DFT results

Sr3Pd2Ga3 [Cmcm, No. 63] / DFT-r2SCAN / permittivity at 633 nm (ε1): -6.3 / permittivity at 633 nm (ε2): 12
HfRhPtIn [I-4m2, No. 119] / DFT-r2SCAN / permittivity at 633 nm (ε1): 12 / permittivity at 633 nm (ε2): 24
WFeRuIr [Pmmm, No. 47] / DFT-r2SCAN / permittivity at 633 nm (ε1): 2.0 / permittivity at 633 nm (ε2): 40
YScSbSe [R3m] / r²SCAN+rVV10 / permittivity at 633 nm (ε1): 5.8 / permittivity at 633 nm (ε2): 11
Sc3ZrSn2 [Cmmm, No. 65] / DFT-r2SCAN / permittivity at 633 nm (ε1): 0.36 / permittivity at 633 nm (ε2): 19
Zr2SeS2 [C2/m] / DFT-r2SCAN / permittivity at 633 nm (ε1): -1.3 / permittivity at 633 nm (ε2): 5.3
MgRh2Ge [Fm-3m, No. 225] / DFT-r2SCAN / permittivity at 633 nm (ε1): 5.0 / permittivity at 633 nm (ε2): 15
SrNiSi [P21/c, No. 14] / DFT-r2SCAN / permittivity at 633 nm (ε1): 0.49 / permittivity at 633 nm (ε2): 12